La3Tb2Mg3 (Pn-3m, No. 224) / PBE / theoretical density: 5.39 g/cc / decomposition energy (negative if stable): 84 meV atom⁻¹ / D(EF): 1.62 per eV per atom